Calculated properties

Be3Te4Zn (P3m1) / r2SCAN+rVV10, harmonic, at constant volume / harmonic heat capacity at 298 K by r2SCAN: 172.8 J/(mol K)